Calculated properties

Crystal	Space group	Functional	Result
La3(TeO6)(BO3)	P63, hexagonal	r²SCAN	ion-clamped dielectric constant 3.80; vibrational part of the static dielectric constant 9.88; refr. index 1.95; birefringence 0.011; sub-bandgap reflectance 0.103; electronic part of the polarisability (αel) 22.6 Å³ per formula unit
Gd6MoO12	R-3, rhombohedral	HSE	ion-clamped dielectric constant 4.32; refr. index 2.08; birefringence 0.057; sub-bandgap reflectance 0.123; electronic part of the polarisability (αel) 33.5 Å³ per formula unit